First-principles data

At the DFT (r2SCAN) level, La2YbNiPt2Pb3 (Amm2) shows a resistivity times mean free path along worst axis of 49.9 ×10⁻¹⁶ Ω m².